Calculated properties

Cd1 Se1 Te1 Zn1 in P4/mmm | PET-OMat-S (machine-learned potential) | ΔH_f: -0.29 eV/atom
Hf4 N8 Zr3 in C2/m | r2SCAN | Hf 5d partial density of states at the Fermi level per eV per Hf atom: 0.26 | Zr 4d partial density of states at the Fermi level per eV per Zr atom: 0.43 | N 2p partial density of states at the Fermi level per eV per N atom: 0.079
Mg1 Te2 Zn1 in R3m | r²SCAN+rVV10 and r²SCAN | elastic tensor component C11: 71.4 GPa | elastic tensor component C12: 31.3 GPa | elastic tensor component C13: 28.1 GPa | elastic tensor component C33: 80.4 GPa | elastic tensor component C44: 14.2 GPa | elastic tensor component C14: -5.7 GPa
Cd2 Hg1 Mg1 Se4 in I-42m, Li replacing Hg | HSE06 (remark: further charges may be stable) | transition level (+1/-1) above E_v: 0.25 eV | transition level (+1/-1) below E_c: 1.36 eV
Cd4 S3 Te1 in Cm | HSE06 | photon energy at which the absorption coefficient reaches 10 μm⁻¹: 3.388 eV | reflectivity at 589 nm: 18.20 % | real refractive index (589 nm): 2.485 | extinction coefficient k at 589 nm: 0.084 | real refractive index (193 nm): 2.465 | extinction coefficient k at 193 nm: 1.708
half-Heusler TiCoSb in F-43m, Sn replacing Sb, in the growth that favours it most | r²SCAN with HSE06 band edges | defect formation energy at mid-gap: -0.08 eV
Cl9 Cs1 Rb2 Sb2 in P-3m1 | r²SCAN+rVV10 | energy above the convex hull: 7 meV atom⁻¹ | cohesive energy: 3.09 eV/atom | density: 3.30 g/cm³ | formation energy E_f calculated with spin–orbit coupling (SOC): -1.666 eV/atom
fluorite-type CaF2(110)/Pb(001) interface | r²SCAN+rVV10 with HSE06 band edges | electron Schottky barrier: 4.43 eV
SrZrGe2O7 in C2 | r2SCAN | elastic tensor component C44: 64.8 GPa | elastic tensor component C55: 76.8 GPa | elastic tensor component C66: 47.6 GPa | elastic tensor component C15: -4.1 GPa | elastic tensor component C25: 39.8 GPa | elastic tensor component C35: 23.3 GPa
Cs2KMoBr4Cl2 in I4/mmm | optPBE-vdW | V/N: 35.7 Å³ per atom
wurtzite AlN in P63mc, H in an interstitial position complexed with a N-site vacancy | r2SCAN (remark: at or just beyond a band edge in HSE06) | triple acceptor level (-2/-3) above E_v: 5.24 eV
Ga10 O19 Si2 in Cmc21 | r2SCAN | m_h* along c: 10 m_0 | hole effective mass along the a axis: 26 m_0
Hf2 Pd1 Rh1 in C2/m | r2SCAN | bare plasma frequency ω_pl: 3.87 eV | Fermi-surface rms average of v_F: 4.02 ×10⁵ m/s | ρ_0 × λ: 13.8 ×10⁻¹⁶ Ω m² | ω_p,min: 3.46 eV | largest principal value of ω_p: 4.14 eV | ρλ product along the best axis: 12.6 ×10⁻¹⁶ Ω m²
Ba1 O3 Sn2 in Cmcm | r2SCAN | ion-clamped dielectric constant: 5.46 | ionic part of the relative permittivity: 7.84 | refractive index (RI): 2.34 | linear birefringence: 0.225 | normal-incidence reflectivity from ε_∞: 0.160 | electronic dipole polarizability: 17.8 Å³ per formula unit
Au1 Ni1 Te2 in R-3m | r²SCAN+rVV10 | V/N: 24.6 Å³ per atom
CaZrO3 in P4mm | r2SCAN | energy above the convex hull: 133 meV atom⁻¹ | cohesive energy: 6.72 eV/atom | density: 4.20 g/cm³ [experiment: CaZrO3 (perovskite type, Pnma): density 4.621 g/cm³ (X-ray cell volume)]
Mg3 S4 Zn1 in P-43m, Al replacing Mg | r²SCAN with HSE06 band edges | donor level (+1/0) above E_v: 4.02 eV | donor level (+1/0) below E_c: 0.08 eV
PdSe2/MoSe2 heterobilayer | r²SCAN+rVV10 with HSE06 band edges (remark: this method failed a lab check: barrier for holes) | hole barrier from MoSe2 into PdSe2: 0.328 eV
gamma''-NbNi3 in I4/mmm, +1% uniaxial strain along [110] | HSE06 | lowest optical-branch frequency at the BZ center (negative for an imaginary mode): 184.7 cm^-1
Fe2 Ga1 Li3 O6 in P-3m1 | r²SCAN+U | Fe 3d orbital occupancy per atom: 5.7 | mean energy of the filled iron 3d states measured from the valence band edge: -5.81 eV | Ga 4s orbital occupancy per atom: 0.5 | mean energy of the filled gallium 4s states measured from the valence band edge: -5.97 eV | Ga 4p orbital occupancy per atom: 0.7 | mean energy of the filled gallium 4p states measured from the valence band edge: -3.97 eV
CH7N3O4S in P21/c | r²SCAN+rVV10 | energy above the convex hull: 40 meV atom⁻¹ | cohesive energy: 4.09 eV/atom | density: 1.88 g/cm³
infinite-layer SrCuO2, neutral Cu-site vacancy, Cu-rich | r2SCAN | formation energy without structural relaxation: 2.89 eV | change in net magnetisation: 0.4 Bohr magnetons
Cu3 Sb4 Y3 in I-43d, conduction electrons | HSE06 with spin–orbit coupling | S at carrier concentration 1e+18 cm⁻³ and T = 300 K: -377 μV/K | S at carrier concentration 1e+19 cm⁻³ and T = 300 K: -189 μV/K | S at carrier concentration 1e+20 cm⁻³ and T = 300 K: -59 μV/K | S at carrier concentration 1e+21 cm⁻³ and T = 300 K: -28 μV/K
Ag1 Cs1 Po1 in P4/nmm, +2% biaxial strain in the (001) plane | PBEsol+D3(BJ)-ATM+SOC | strain energy E_s: 2.572 meV atom⁻¹ | mean biaxial stress (tension positive): 0.594 GPa
Cd1 I6 Sn2 in C2/m, -1% uniaxial strain along [100] | r²SCAN+rVV10 | lattice parameter a: 15.86 Å | unit-cell edge length b: 4.399 Å | unit-cell parameter c: 10.40 Å | density: 5.243 g/cm³ | average nearest-neighbor distance: 3.078 Å | shortest Cd–neighbor distance in the first coordination shell: 3.001 Å
P1 Te1 Y2(10-11) surface in P63/mmc, Y-terminated, with P beneath and, on the other side, Te-terminated, with Y and P beneath | r²SCAN+rVV10 | average surface energy: 1.20 J/m^2 | isotropic part of the mean tensile surface stress: 0.9 N/m
La2 Ru2 Zn3 in C2/m | r2SCAN | La 5d orbital occupancy per atom: 2.5 | La 5d-band center vs. E_F (occupied states): -2.15 eV | La 4f orbital occupancy per atom: 0.2 | La 4f-band center vs. E_F (occupied states): -1.28 eV | Ru 4d orbital occupancy per atom: 7.7 | Ru 4d-band center vs. E_F (occupied states): -1.70 eV
CsSbSe2 in P21/c, 121Sb Mössbauer spectrum | r²SCAN+rVV10 | antimony isomer shift referenced to InSb: -4.30 mm/s | nuclear quadrupole coupling constant of antimony: 9.98 mm/s | electric field gradient V_zz at Sb: -22.8 ×10²¹ V/m² | Sb-site field-gradient asymmetry parameter: 0.73
Al1 Ba2 O6 Ta1 in Fm-3m | r2SCAN | shortest Al–O distance: 1.98 Å | shortest Ta–O distance: 2.01 Å | shortest Ba–O distance: 2.82 Å
Au1 Mn4 S8 in F-43m | r2SCAN | Fermi-level DOS including spin-orbit effects: 0.35 per eV per atom
I6 K3 O18 Tl1 in P-1 | r2SCAN | I 5p orbital occupancy per atom: 2.2 | mean energy of the filled iodine 5p states measured from the valence band edge: -4.87 eV | O 2p orbital occupancy per atom: 5.0 | mean energy of the filled oxygen 2p states measured from the valence band edge: -2.15 eV
Ba1 In4 Mg1 Pd2 in Amm2 | r2SCAN | ρλ product along the least favorable axis: 30.2 ×10⁻¹⁶ Ω m²